| compound | space group | theory | remark | result |
|---|---|---|---|---|
| cesium bromate | #160 | DFT-r2SCAN | signs depend on the cell's orientation | r33 (electronic contribution) -0.87 pm/V; r51 (electronic contribution) -0.40 pm/V; r13 (electronic contribution) -0.35 pm/V; r22 (electronic contribution) 0.05 pm/V |
| AuInSe₂ | #121 | r2SCAN and r2SCAN+rVV10 | signs depend on the cell's orientation | r41 (electronic contribution) 2.12 pm/V; r63 (electronic contribution) 1.88 pm/V |
| AgZnPS4 | Pna21 | DFT-r2SCAN | signs depend on the cell's orientation | r33 (electronic contribution) -2.30 pm/V; r51 (electronic contribution) 1.27 pm/V; r23 (electronic contribution) 0.99 pm/V; r13 (electronic contribution) 1.33 pm/V; r42 (electronic contribution) 1.00 pm/V |
| aluminum thiophosphate | #82 | DFT-r2SCAN | signs depend on the cell's orientation | r41 (electronic contribution) 2.29 pm/V; r63 (electronic contribution) 2.36 pm/V; r51 (electronic contribution) 0.45 pm/V; r13 (electronic contribution) 0.46 pm/V |
| rhombohedral molybdenum(IV) sulfide | - | r2SCAN and r2SCAN+rVV10 | signs depend on the cell's orientation | r33 (electronic contribution) 1.40 pm/V; r22 (electronic contribution) 0.05 pm/V; r51 (electronic contribution) 0.14 pm/V; r13 (electronic contribution) 0.06 pm/V |
| zinc tin phosphide | #115 | DFT-r2SCAN | signs depend on the cell's orientation | r51 (electronic contribution) 3.24 pm/V; r13 (electronic contribution) 3.29 pm/V |
| Zn(IO₃)(OH) | #9 | r2SCAN and r2SCAN+rVV10 | signs depend on the cell's orientation | r42 (electronic contribution) 0.96 pm/V; r31 (electronic contribution) -0.19 pm/V; r23 (electronic contribution) 0.93 pm/V; r13 (electronic contribution) 0.34 pm/V; r33 (electronic contribution) 1.24 pm/V; r21 (electronic contribution) 0.21 pm/V |
| Zn₃In₂O₆ | #160 | DFT-r2SCAN | signs depend on the cell's orientation | r33 (electronic contribution) 2.47 pm/V; r13 (electronic contribution) -0.62 pm/V; r51 (electronic contribution) -0.64 pm/V; r22 (electronic contribution) 0.41 pm/V |
| Mg₃ZnSe₄ | #215 | r2SCAN and r2SCAN+rVV10 | signs depend on the cell's orientation | r41 (electronic contribution) -1.00 pm/V |
| MgZrRhAl | #216 | DFT-r2SCAN | signs depend on the cell's orientation | r41 (electronic contribution) 0.90 pm/V |
| MgHg₂Te₃ | #36 | r2SCAN and r2SCAN+rVV10 | signs depend on the cell's orientation | r33 (electronic contribution) -8.21 pm/V; r23 (electronic contribution) 3.70 pm/V; r51 (electronic contribution) 3.40 pm/V; r42 (electronic contribution) 3.65 pm/V; r13 (electronic contribution) 3.50 pm/V |
| Sr-åkermanite (strontium magnesium disilicate) | #113 | DFT-r2SCAN | signs depend on the cell's orientation | r41 (electronic contribution) 0.01 pm/V; r63 (electronic contribution) 0.01 pm/V |
| thallium(I) nitrite | #152 | DFT-r2SCAN | signs depend on the cell's orientation | r41 (electronic contribution) 0.00 pm/V; r11 (electronic contribution) -0.30 pm/V |
| Ca₂SnGeN₄ | #31 | DFT-r2SCAN | signs depend on the cell's orientation | r51 (electronic contribution) 0.10 pm/V; r33 (electronic contribution) 0.10 pm/V; r23 (electronic contribution) -0.35 pm/V; r42 (electronic contribution) -0.33 pm/V; r13 (electronic contribution) 0.09 pm/V |
| CdAlSbTe | R3m | r2SCAN and r2SCAN+rVV10 | signs depend on the cell's orientation | r33 (electronic contribution) -4.09 pm/V; r22 (electronic contribution) 2.66 pm/V; r51 (electronic contribution) 1.99 pm/V; r13 (electronic contribution) 2.07 pm/V |
| Mg₂InVO₆ | #146 | DFT-r2SCAN | signs depend on the cell's orientation | r33 (electronic contribution) 0.04 pm/V; r13 (electronic contribution) 1.43 pm/V; r51 (electronic contribution) 1.51 pm/V; r41 (electronic contribution) 0.00 pm/V; r11 (electronic contribution) 0.01 pm/V; r22 (electronic contribution) 0.10 pm/V |